YVS4 [P-1] by r²SCAN+rVV10 => unit cell volume (Z = 2) 292.8 Å³
post-perovskite CaSnO3 by r2SCAN meta-GGA => unit cell volume 243.6 Å³, number of formula units Z 4
Au3Al [I4/mcm, No. 140] by MACE-MPA-0 (machine-learned potential) => unit cell volume 278.7 Å³, number of atoms in the cell 16, volume per atom 17.42 Å³
Si4C3Ge [Pmm2, No. 25] by DFT-LDA => unit cell volume 95.53 Å³, number of formula units Z 1, volume per atom 11.94 Å³